First-principles data

Formula & Symmetry & Functional & Result \\
\hline
NaReO4 (sodium rhenate(VII)) & P6_222 & DFT-PBE & conventional cell volume (Z = 3) 377.6 Å³; volume per atom 20.98 Å³ \\
TaW6 & Fmmm & GFN1-xTB (tight binding) & conventional cell volume 476.3 Å³; number of atoms in the cell 28; volume per atom 17.01 Å³ \\
Cd2Si2P3As & C2 & MACE-MPA-0 (machine-learned potential) & conventional cell volume 360.2 Å³; number of formula units Z 2; volume per atom 22.51 Å³ \\
NiInBi & P6_3mc & MS-B86bl & conventional cell volume (Z = 2) 132.8 Å³ \\
CsMgZn3Sb3 & Pmm2 & DFT (r2SCAN) & conventional cell volume 231.5 Å³; number of atoms in the cell 8 \\
Cu2GaAlS4 & I-42m & DFT (r2SCAN) & conventional cell volume 294.7 Å³; number of formula units Z 2; volume per atom 18.42 Å³ \\
Nb4Se7S & P3m1 & rVV10 & conventional cell volume 268.5 Å³; number of formula units Z 1 \\
Sr3CaBr8 & I4/mmm & hybrid DFT (HSE06) & conventional cell volume 793.8 Å³; number of formula units Z 2; volume per atom 33.08 Å³ \\
Y3Te4F & C2/m & r2SCAN+rVV10 & conventional cell volume 538.6 Å³; number of formula units Z 2; volume per atom 33.66 Å³ \\
TiRu7 & Fm-3m & HSEsol & conventional cell volume 423.2 Å³; number of formula units Z 4 \\
CsKNaSb & P-3m1 & DFT (r2SCAN) & conventional cell volume 333.3 Å³; number of atoms in the cell 8 \\
Ag2Te2Se & C2/m & DFT-PBEsol & conventional cell volume (10 atoms) 252.1 Å³ \\
LuWN3 & R3c & r2SCAN+rVV10 & conventional cell volume (hexagonal axes) 358.2 Å³; number of atoms in the cell 30 \\
SiO2 & C2221 & PET-OMat-S (machine-learned potential) & conventional cell volume 374.9 Å³; number of atoms in the cell 24; volume per atom 15.62 Å³ \\
Zr3TiBi4 & P3m1 & vdW-DF3-opt1 & conventional cell volume (8 atoms) 202.8 Å³; volume per atom 25.35 Å³ \\
Ba7Ru8Ga24 & P4/mmm & DFT (r2SCAN) & conventional cell volume 894.3 Å³; number of atoms in the cell 39 \\